Computed values

When molybdenum diboride (#166) is calculated with r2SCAN meta-GGA, the unit-cell volume (hexagonal axes, Z = 9) is 243.0 Å³ and the volume per atom is 9.000 Å³. When Sc(CH3PO3)F·H2O (#19) is calculated with r2SCAN meta-GGA, the unit cell volume (Z = 4) is 532.0 Å³. We ran r²SCAN+U+rVV10 on cupric selenite (#11) and found that its cell volume (10 atoms) is 137.0 Å³. We ran PET-OMAD-S (machine-learned potential) on NbW (#166) and found that its cell volume (hexagonal axes, Z = 3) is 101.8 Å³. We ran r2SCAN meta-GGA on Ti2ZrHfN2 (#38) and found that its unit-cell volume (12 atoms) is 167.9 Å³. We ran optPBE-vdW on AsP3 (#164) and found that its cell volume (8 atoms) is 190.2 Å³. We ran PET-OMat-S (machine-learned potential) on W3Ag (#225) and found that its conventional cell volume (16 atoms) is 263.0 Å³. We ran SevenNet-l3i5 (machine-learned potential) on Al3NiCoIr (#38) and found that its volume of the conventional unit cell is 151.1 Å³, its number of atoms in the cell is 12 and its volume per atom is 12.59 Å³. When Zn15Rh2Sr2 (#166) is calculated with r2SCAN meta-GGA, the volume of the conventional unit cell (hexagonal axes) is 929.7 Å³, the number of atoms in the cell is 57 and the volume per atom is 16.31 Å³. We ran r2SCAN meta-GGA on ordered Al0.5Ga0.5N (#156) and found that its conventional cell volume is 43.58 Å³ and its number of atoms in the cell is 4. We ran r2SCAN meta-GGA on ZrAl2NiN4 (#160) and found that its volume of the unit cell (hexagonal axes) is 258.7 Å³, its number of atoms in the cell is 24 and its volume per atom is 10.78 Å³. We ran r²SCAN+rVV10 on Zr2BaN3I (#129) and found that its conventional cell volume (Z = 2) is 275.2 Å³. When Cd5S2Se3 (#119) is calculated with PET-OMat-S (machine-learned potential), the cell volume V is 566.9 Å³, the number of formula units Z is 2 and the volume per atom is 28.35 Å³. We ran MACE-MPA-0 (machine-learned potential) on AlVO4 (P-421m) and found that its unit cell volume (12 atoms) is 118.8 Å³ and its volume per atom is 9.896 Å³. When Zn2Cd3SeTe2S2 (#6) is calculated with MACE-MPA-0 (machine-learned potential), the unit cell volume (20 atoms) is 566.5 Å³. We ran DFT (PBEsol) on AgCuNi4Te8 (#216) and found that its volume of the conventional unit cell (Z = 4) is 1282 Å³ and its volume per atom is 22.89 Å³. We ran DFT (PBEsol) on PtSe (#225) and found that its volume of the unit cell (Z = 4) is 141.4 Å³. When Ga3InTeSeS2 (#8) is calculated with r²SCAN+D3(BJ), the volume of the conventional unit cell is 418.7 Å³, the number of atoms in the cell is 16 and the volume per atom is 26.17 Å³. We ran r2SCAN meta-GGA on Zn8Rh4La (#139) and found that its cell volume (26 atoms) is 407.4 Å³ and its volume per atom is 15.67 Å³. When CaAlNi4 (F-43m) is calculated with HSEsol, the cell volume V is 312.3 Å³ and the number of atoms in the cell is 24. When TaO4Cl (#7) is calculated with r²SCAN+rVV10, the unit cell volume is 172.2 Å³ and the number of atoms in the cell is 12. When Cs2KCoF6 (Fm-3m) is calculated with DFT (PBEsol), the cell volume V is 718.0 Å³, the number of atoms in the cell is 40 and the volume per atom is 17.95 Å³. We ran DFT (PBEsol) on Ba2Al3GaSe8 (Pm) and found that its volume of the conventional unit cell is 394.5 Å³ and its number of formula units Z is 1. When RuAcSi3 (#107) is calculated with r2SCAN meta-GGA, the unit-cell volume (Z = 2) is 190.4 Å³.